## cubic NbO2 (#225)
HSE06 hybrid DFT results
unit cell volume: 120.8 Å³
number of formula units Z: 4

## cubic Hg4SeS3 (#215)
Stillinger-Weber (force field) results
unit-cell volume: 206.7 Å³
number of formula units Z: 1

## rhombohedral Sc3Sb2 (#166)
GGA-PBEsol results
conventional cell volume (hexagonal axes, 30 atoms): 745.2 Å³
volume per atom: 24.84 Å³

## orthorhombic Cs4Au2AsP (#38)
DFT-LDA results
unit cell volume: 519.1 Å³
number of formula units Z: 2

## ScAuIn5 (P4/mmm)
DFT-LDA results
cell volume V: 154.8 Å³
number of formula units Z: 1

## TiSiO4 (F-43m)
SevenNet-l3i5 (machine-learned potential) results
unit cell volume (24 atoms): 503.8 Å³
volume per atom: 20.99 Å³

## Ta10Ga5GeC2 (P1)
r2SCAN meta-GGA results
unit cell volume: 278.3 Å³
number of atoms in the cell: 18

## orthorhombic La2YScO6 (#38)
revPBE results
cell volume: 311.5 Å³
number of formula units Z: 2

## monoclinic As2O2Cl6 (#12)
r2SCAN+rVV10 results
volume of the conventional unit cell: 508.6 Å³
number of formula units Z: 2

## tetragonal BaRu2Sn2 (#139)
SevenNet-l3i5 (machine-learned potential) results
volume of the conventional unit cell (10 atoms): 242.3 Å³

## orthorhombic Sc2TiPt3 (#71)
revTPSS results
volume of the conventional unit cell (Z = 2): 207.8 Å³

## tetragonal MgAg2SiSe4 (#82)
r2SCAN+rVV10 results
unit cell volume: 395.9 Å³
number of formula units Z: 2